DFT results

According to r²SCAN, Ti7B12 (space group Immm, orthorhombic) has a magnetic moment per formula unit of 0.00 μB.